Calculated properties

crystal, space group, system, functional, result
Ag2AuPt, R-3m, uniaxial strain ε = -2.4% along [0001], DFT (r2SCAN), lattice parameter along the a axis 2.864 Å; c lattice constant 27.95 Å; mass density 15.25 g cm⁻³; average nearest-neighbor distance 2.836 Å; minimum distance from Ag to its nearest neighbors 2.826 Å; first-shell Ag bond distance (max.) 2.886 Å
c-sodium tetraselenophosphate, -, -, DFT (r2SCAN), cell volume per atom 24.4 Å³/atom